Computed values

formula, symmetry, functional, reflectance (450 nm) [%], reflectance (550 nm) [%], reflectance (633 nm) [%], reflectance (650 nm) [%]
MoMnB2, Amm2, r²SCAN, 54, 58, 57, 57